DFT results

Within r²SCAN+rVV10, ordered Sb2Te2.5Se0.5 (space group R-3m) is found to have a cell volume V (hexagonal axes, 30 atoms) of 959.1 Å³.
CaLa2Ni4Ga2 (space group C2/m) was studied in MACE-MPA-0 (machine-learned potential), where its cell volume V equals 353.8 Å³ and its number of formula units Z equals 2.
GeBi2Sb2Te7 (space group P3m1) was studied in DFT (LDA), where its cell volume V (12 atoms) equals 372.7 Å³.
vacancy-ordered double perovskite Cs2TeI6 was studied in rev-vdW-DF2, where its cell volume V (36 atoms) equals 1594 Å³.
CrB-type NbB (space group Cmcm) was studied in rVV10, where its cell volume V (8 atoms) equals 92.96 Å³ and its volume per atom equals 11.62 Å³.
Within DFT (LDA), Ag2 Cs2 Hf1 Se4 (space group C222) is found to have a cell volume V (Z = 2) of 522.4 Å³.
F3 Sb1 (space group Ama2) was studied in revPBE+D3, where its cell volume V (16 atoms) equals 272.6 Å³.
Within DFT-PBEsol, Ag1 Al2 Ni1 (space group R3m) is found to have a cell volume V (hexagonal axes) of 173.9 Å³ and a number of atoms in the cell of 12.
Pd3Sb (space group I4/mmm) was studied in DFT-r2SCAN, where its cell volume V (Z = 4) equals 260.2 Å³.
Within r²SCAN+U, Al5 Ca4 Fe1 H2 O26 Si6 (space group Pm) is found to have a cell volume V (Z = 1) of 457.2 Å³.
Within DFT-r2SCAN, La1 O8 V2 Y1 (space group I-4m2) is found to have a cell volume V of 342.0 Å³, a number of atoms in the cell of 24 and a volume per atom of 14.25 Å³.
Ge2 Si2 Ti1 Zr1 (space group C2/m) was studied in DFT-PBEsol, where its cell volume V equals 191.3 Å³ and its number of formula units Z equals 2.